First-principles data

MgSc3O [Cmmm] by MACE-MPA-0 (machine-learned potential) -> unit cell volume (20 atoms) 370.4 Å³